Computed values

Q: What does r2SCAN meta-GGA give for the (112) surface of Ba2Ag3InSn4 (space group P-4m2)?
A: The E_vac − E_F is 3.90 eV.

Q: What does r2SCAN+rVV10 give for the 119Sn Mössbauer parameters of orthorhombic tin sesquiselenide (space group Pnma, no. 62)?
A: The average isomer shift relative to CaSnO3 or SnO2 is 2.42 mm/s.